Mn3Fe6Co2Ni4 [P-1] | PET-OMat-S (machine-learned potential) | compression modulus 90 GPa